Computed values

scheelite RbRuO4 by r2SCAN+rVV10 → net magnetic moment 0.00 μB/formula unit
orthorhombic ZrBe in Cmcm by r²SCAN (remark: the magnetic order is undecided) → net magnetic moment 0.6 μB/formula unit
KUS2 in R-3m by r2SCAN+rVV10 (remark: the magnetic order is undecided) → net magnetic moment 3.0 μB/formula unit
tetragonal Y2MgSn2 in P4/mbm by r²SCAN → net magnetic moment 0.00 μB/formula unit
KNaSn4 in F-43m by r²SCAN → net magnetic moment 0.00 μB/formula unit
Ruddlesden-Popper Ba4Zr3S10 in I4/mmm by r2SCAN+rVV10 → net magnetic moment 0.00 μB/formula unit
rhombohedral LiBa4Tl3 in R-3m by r²SCAN → net magnetic moment 0.00 μB/formula unit
tetragonal Pu2Rh2In in P4/mbm by PBEsol+SOC → net magnetic moment 8.76 μB/formula unit